Task: estimate the GGA-PBEsol result for rock-salt InP [Fm-3m].
Answer: volume of the unit cell (8 atoms) 161.9 Å³

Q: What does r2SCAN meta-GGA give for Rb₃YPu₂O₉ [No. 156]?
A: The volume of the unit cell (15 atoms) is 238.5 Å³.

Task: estimate the r2SCAN meta-GGA result for Mg₃HgO₄ [No. 25].
Answer: volume of the unit cell 101.1 Å³ and number of formula units Z 1

Task: estimate the r2SCAN+rVV10 result for FeCoRhSbAs₄ [No. 9].
Answer: volume of the unit cell 2683 Å³ and number of formula units Z 20

Q: What does PET-OMat-S (machine-learned potential) give for RbCd4P2As [P4/mmm]?
A: The volume of the unit cell is 216.4 Å³, the number of formula units Z is 1 and the volume per atom is 27.05 Å³.

Task: estimate the GGA-PBE result for Y₂ReIr₃B₄ [No. 5].
Answer: volume of the unit cell 297.2 Å³ and number of formula units Z 2

Q: What does DFT-LDA give for Ga₂Al₂N₃Sb [No. 8]?
A: The volume of the unit cell (Z = 2) is 260.8 Å³.

Task: estimate the GGA-PBEsol result for AgCdBi [C2/m].
Answer: volume of the unit cell (Z = 4) 291.6 Å³

Task: estimate the r2SCAN+D3(BJ) result for Te₃Se₄ [No. 12].
Answer: volume of the unit cell (Z = 2) 419.4 Å³

Q: What does r2SCAN meta-GGA give for BaMg(TeO₃)₂ [No. 148]?
A: The volume of the unit cell (hexagonal axes) is 497.7 Å³, the number of atoms in the cell is 30 and the volume per atom is 16.59 Å³.

Task: estimate the HSE06 hybrid DFT result for Cu₂Ag₂SnSb [No. 99].
Answer: volume of the unit cell (Z = 1) 110.8 Å³

Task: estimate the PET-OMat-S (machine-learned potential) result for Pd2SiGe2 [Cm].
Answer: volume of the unit cell 362.8 Å³, number of formula units Z 4 and volume per atom 18.14 Å³

Task: estimate the GGA-PBE result for VPt₂NiSi₂ [No. 26].
Answer: volume of the unit cell (Z = 2) 170.1 Å³ and volume per atom 14.18 Å³

Task: estimate the MACE-MPA-0 (machine-learned potential) result for CaBiI [No. 69].
Answer: volume of the unit cell 861.8 Å³ and number of formula units Z 8

Task: estimate the PBEsol+D3(BJ) result for cubic AlP.
Answer: volume of the unit cell (8 atoms) 159.9 Å³ and volume per atom 19.99 Å³

Task: estimate the GGA-PBE result for Ge₂Bi₂Te₅ [No. 8].
Answer: volume of the unit cell 603.7 Å³ and number of atoms in the cell 18

Q: What does PBE+D3 give for AlBP₂ [No. 187]?
A: The volume of the unit cell (4 atoms) is 95.75 Å³.

Task: estimate the r2SCAN meta-GGA result for BaFePtO₆ [No. 163].
Answer: volume of the unit cell (Z = 2) 258.6 Å³

Task: estimate the HSE06 hybrid DFT result for MgCdGa7 [Imm2].
Answer: volume of the unit cell (Z = 2) 341.9 Å³ and volume per atom 18.99 Å³

Q: What does r2SCAN meta-GGA give for AgCuZnGeS₄ [No. 82]?
A: The volume of the unit cell (Z = 2) is 319.2 Å³ and the volume per atom is 19.95 Å³.

Task: estimate the PET-OMAD-S (machine-learned potential) result for LaYN₂ [No. 2].
Answer: volume of the unit cell 261.1 Å³ and number of atoms in the cell 16

Task: estimate the GGA-PBEsol result for NaSrBi [No. 216].
Answer: volume of the unit cell 454.6 Å³ and number of atoms in the cell 12

Task: estimate the r2SCAN meta-GGA result for VPdPt [No. 59].
Answer: volume of the unit cell (Z = 2) 85.56 Å³ and volume per atom 14.26 Å³

Q: What does SevenNet-0 (machine-learned potential) give for karrooite (MgTi₂O₅)?
A: The volume of the unit cell is 374.3 Å³ and the number of formula units Z is 4.